CuGa3As2Te2 (P-4m2)
functional: SCAN+rVV10
volume: 25 Å³ per atom